Calculated properties

compound, symmetry, case, method, remark, result
baddeleyite-type HfO2, -, Ca–Si defect pair (Ca_Hf–Si_Hf), hybrid DFT (HSE06), -, "association energy (Fermi energy at mid-gap, isolated defects minus complex) 0.71 eV"
monoclinic ZrO2, P21/c, N on O's site next to interstitial F, DFT (r2SCAN), N_O–F_i(+4) can rearrange into a lower defect; the host may rearrange around N_O–F_i(+4); N_O–F_i can rearrange into a lower defect; the host may rearrange around F_i(0); F_i can rearrange into a lower defect, "association energy ((N_O-F_i) (q = +4) from N_O (q = +4) + F_i (q = 0), isolated defects minus complex) 1.91 eV"
AlN, -, Ca–Mg defect pair (Ca_Al–Mg_Al), DFT (r2SCAN), -, "association energy ((Ca_Al-Mg_Al) (q = +1) from Ca_Al (q = +1) + Mg_Al (q = 0), isolated defects minus complex) 0.32 eV; association energy ((Ca_Al-Mg_Al) (q = 0) from Ca_Al (q = 0) + Mg_Al (q = 0), isolated defects minus complex) 0.45 eV; association energy ((Ca_Al-Mg_Al) (q = -1) from Ca_Al (q = 0) + Mg_Al (q = -1), isolated defects minus complex) 0.26 eV; association energy ((Ca_Al-Mg_Al) (q = -2) from Ca_Al (q = -1) + Mg_Al (q = -1), isolated defects minus complex) -0.60 eV"
monoclinic Ga2O3, -, In–vacancy defect pair (In_Ga–V_O), hybrid DFT (HSE06), -, "association energy (Fermi level at the host's own trapped hole's level, isolated defects minus complex) -0.04 eV; association energy (Fermi energy at mid-gap, isolated defects minus complex) -0.04 eV; association energy (Fermi energy at the conduction band edge, isolated defects minus complex) 0.28 eV; association energy (neutral pair from neutral constituents, isolated defects minus complex) 0.28 eV"
sapphire (Al2O3), -, C–Zr defect pair (C_O–Zr_Al), hybrid DFT (HSE06), -, "association energy (Fermi energy at mid-gap, isolated defects minus complex) 1.23 eV; association energy (neutral pair from neutral constituents, isolated defects minus complex) 3.62 eV"